| formula | symmetry | functional | result |
|---|---|---|---|
| monoclinic Pt3Pd2Ti4 | C2/m, no. 12 | DFT (r2SCAN) | Ti 3d projected DOS at the Fermi level (states/eV per Ti atom) 0.92; Pd 4d projected DOS at the Fermi level (states/eV per Pd atom) 0.20; Pt 5d projected DOS at the Fermi level (states/eV per Pt atom) 0.19 |
| tetragonal Pt6TaY | P4/mmm, no. 123 | DFT (r2SCAN) | Y 4d projected DOS at the Fermi level (states/eV per Y atom) 0.026; Ta 5d projected DOS at the Fermi level (states/eV per Ta atom) 0.50; Pt 5d projected DOS at the Fermi level (states/eV per Pt atom) 0.048 |